DFT results

Task: estimate the PBE result for a (11-20) slab of ordered In0.5Al0.5Sb [R3m, rhombohedral] (thickness t = 4.5 Å).
Answer: surface electron affinity 3.69 eV

Q: What does PBE+D3(BJ) give for a sheet of VF4 [P21/c] (2 layers)?
A: The surface electron affinity is 7.02 eV.

Q: What does PBE+D3(BJ) give for a two-dimensional crystal of WSSe [Cm, monoclinic] (3 layers thick) (remark: doubtful)?
A: The surface electron affinity is 3.91 eV.

Q: What does LAK give for a two-dimensional crystal of cadmium titanium chloride (CdTiCl6) [C2, monoclinic] (1 monolayer)?
A: The surface electron affinity is 5.82 eV.

Task: estimate the PBE+D3 result for a sheet of Sn2S3Se [Cm] (4 layers) (remark: doubtful).
Answer: surface electron affinity 5.31 eV

Task: estimate the PBEsol result for a (010) slab of ordered Ge0.5Si0.5O2 [Cmmm, orthorhombic] (thickness t = 12.3 Å).
Answer: surface electron affinity 5.60 eV

Q: What does PBE give for a neutral Te vacancy (site 4 of 6) in a sheet of ScBiSb2Te6 (20-atom cell) (remark: doubtful)?
A: The electron affinity is 4.51 eV.

When HfO2 (phase not stated) is measured, the surface electron affinity is 2.7 eV.
Q: What does r2SCAN give for the (100) surface of HfO2 [P42/nmc] (8.9 Å film)?
A: The surface electron affinity is 1.58 eV.

Q: What does PBE+D3(BJ) give for a two-dimensional crystal of antimony tritelluride (Sb2Te3) [Pnma, orthorhombic] (1 monolayer)?
A: The surface electron affinity is 4.01 eV.

Measurements on GaN (P63mc) find a surface electron affinity of 4.1 eV (n-type).
Q: What does HSE06@PBE give for a (110) slab of zinc-blende gallium(III) nitride [F-43m, cubic] (thickness t = 9.6 Å)?
A: The surface electron affinity is 4.03 eV.

Task: estimate the PBE+D3(BJ) result for a two-dimensional crystal of ordered Hf0.25Zr0.75S2 [P-3m1, trigonal] (1 monolayer).
Answer: surface electron affinity 5.30 eV

Q: What does PBEsol give for a (010) slab of ordered Hf0.25Zr0.75O2 [Immm, orthorhombic] (thickness t = 10.4 Å)?
A: The surface electron affinity is 4.49 eV.

Q: What does PBE+D3 give for the (11-20) surface of Ga4P2AsSb [R3m] (8.1 Å film)?
A: The surface electron affinity is 3.84 eV.

Q: What does PBEsol give for the (11-20) surface of CdZnSeTe [P3m1] (6.4 Å film)?
A: The surface electron affinity is 3.75 eV.

Q: What does LDA give for the (11-20) surface of GaAlNP [P3m1] (5.3 Å film)?
A: The surface electron affinity is 4.66 eV.

Experimentally, SnS2 (P-3m1) has a surface electron affinity of 4.24 eV.
Q: What does PBE+D3(BJ) give for a two-dimensional crystal of 2H-tin(IV) sulfide [P-3m1, trigonal] (2 layers thick)?
A: The surface electron affinity is 5.20 eV.